Computed values

At the GGA-PBEsol level, WRh3 (space group Pm-3m) shows a cell volume of 55.60 Å³ and a number of atoms in the cell of 4.
At the r²SCAN level, Co3 Pt1 (space group P2/c) shows a cell volume of 193.3 Å³ and a number of formula units Z of 4.
At the vdW-DF3-opt1 level, Ta1 Zr4 (space group P-1) shows a cell volume of 106.0 Å³, a number of atoms in the cell of 5 and a volume per atom of 21.20 Å³.
According to GGA-PBE, Ba1 Fe2 S3 (space group Cmcm) (remark: doubtful) has a cell volume (Z = 4) of 485.9 Å³.
At the r²SCAN level, NaC4N3 (space group R-3c) shows a cell volume (hexagonal axes, 48 atoms) of 670.6 Å³ and a volume per atom of 13.97 Å³.
According to GGA-PBEsol, Ge1 Li2 Pb1 S4 (space group I-42m) has a cell volume of 324.3 Å³, a number of atoms in the cell of 16 and a volume per atom of 20.27 Å³.
According to r²SCAN, Nb5Co4Ge (space group C2/m) has a cell volume of 300.8 Å³ and a number of atoms in the cell of 20.
At the PBE0 level, Nb1 Ni2 Sn1 (space group Fm-3m) shows a cell volume of 230.4 Å³ and a number of atoms in the cell of 16.
According to GGA-PBEsol, As1 Nd4 Te3 (space group Cmmm) has a cell volume (16 atoms) of 476.0 Å³ and a volume per atom of 29.75 Å³.
At the SevenNet-0 (machine-learned potential) level, Co1 Ga5 La1 Ni1 (space group C2/m) shows a cell volume of 548.1 Å³ and a number of formula units Z of 4.
At the r²SCAN level, MgCd2Zn3Te6 (space group Pmm2) shows a cell volume of 378.7 Å³ and a number of formula units Z of 1.
According to GGA-PBE, V3Re2B (space group P4132) has a cell volume of 311.3 Å³ and a number of formula units Z of 4.
According to GGA-PBEsol, As2 Bi4 S1 Se3 (space group Cm) has a cell volume (20 atoms) of 526.8 Å³.
According to MACE-MPA-0+D3(BJ) (machine-learned potential), silver indium sulfide (space group P-4m2) has a cell volume (Z = 1) of 97.15 Å³.
According to r²SCAN, La2 Ni3 Pt1 Si4 (space group P-4m2) has a cell volume (Z = 1) of 165.5 Å³.
At the MACE-MPA-0 (machine-learned potential) level, Al1 O3 Sb1 (space group R3m) shows a cell volume (hexagonal axes, 15 atoms) of 181.5 Å³.
According to GGA-PBEsol, Cs2 Ni1 Te2 (space group C2/m) has a cell volume of 354.4 Å³ and a number of formula units Z of 2.
According to r2SCAN+rVV10, CsKSe (space group P-62m) has a cell volume (Z = 3) of 338.9 Å³.
At the GGA-PBEsol level, Ba1 S6 Sr1 Zr2 (space group P-6m2) shows a cell volume of 239.8 Å³ and a number of formula units Z of 1.
At the r²SCAN level, Ba2 Cd1 O6 Te1 (space group Fm-3m) shows a cell volume (40 atoms) of 586.8 Å³.
According to r2SCAN+rVV10, Cs2 Pb1 Se4 Sn2 (space group C2/m) has a cell volume of 609.5 Å³, a number of formula units Z of 2 and a volume per atom of 33.86 Å³.
According to PBE+U, Ag2 Ca1 O7 V2 (space group I4/mmm) has a cell volume of 301.0 Å³ and a number of formula units Z of 2.
According to r2SCAN-L, Hf1 Y2 Zn12 Zr1 (space group P-6m2) has a cell volume (16 atoms) of 271.7 Å³ and a volume per atom of 16.98 Å³.
According to GGA-PBE, In3GaP3As (space group Pm) has a cell volume (8 atoms) of 206.0 Å³.